formula & space group & theory & remark & result \\
\hline
NiSc₆Si₂ & I4/mcm & PBE & - & cell volume V 721.4 Å³; number of atoms in the cell 36 \\
La₆Ca₃BC₂Ge₃ & C2/m & PBEsol & - & volume of the conventional unit cell (30 atoms) 765.5 Å³ \\
Bi₂Ag₃Fr₃ & R3̄m & r²SCAN+rVV10 & - & volume of the conventional unit cell (hexagonal axes) 934.8 Å³; number of formula units Z 3 \\
SnCuAu₂ & P4/mmm & PET-OMat-S (machine-learned potential) & - & volume of the unit cell 72.13 Å³; number of atoms in the cell 4 \\
Sn₂Cr & Fddd & MACE-MPA-0 (machine-learned potential) & not the ground state & volume of the conventional unit cell 963.8 Å³; number of atoms in the cell 48 \\
W₃V₂O₁₄ & Pmmn & r²SCAN+D4 & - & volume of the conventional unit cell (Z = 2) 501.6 Å³ \\
SnGa₄Ba₄Se₁₂ & P4̄2₁c & LAK & - & conventional cell volume (42 atoms) 1293 Å³ \\
ZrGe2 & Fddd & r2SCAN & - & cell volume (24 atoms) 434.4 Å³ \\
Ni₆CoMn & R3̄m & MACE-MPA-0 (machine-learned potential) & - & unit cell volume (hexagonal axes) 269.7 Å³; number of formula units Z 3 \\
Al₂BiLaO₆ & P4/mmm & r2SCAN & - & cell volume (10 atoms) 107.2 Å³; volume per atom 10.72 Å³ \\
AlW₂Ti & Fm3̄m & r2SCAN & - & unit-cell volume 247.7 Å³; number of atoms in the cell 16; volume per atom 15.48 Å³ \\
Sc3Zn2Cd & P4/mmm & r²SCAN+SOC & - & unit cell volume 117.3 Å³; number of formula units Z 1 \\
NiMnSeTe & P3m1 & PET-OMat-S (machine-learned potential) & - & conventional cell volume 75.15 Å³; number of formula units Z 1; volume per atom 18.79 Å³ \\
Mg4AlSn & P4/mmm & HSE06 & - & unit cell volume (Z = 1) 150.9 Å³ \\
Ta₃C₂N & P6₃/mmc & r2SCAN & - & cell volume V 133.0 Å³; number of formula units Z 2 \\
Ag₂AuS₂ & C2/m & PBEsol & - & volume of the conventional unit cell (20 atoms) 411.6 Å³ \\